trigonal Al₂GaSb₂As (space group P3m1) by DFT (PBEsol) -> volume of the conventional unit cell (Z = 1) 162.8 Å³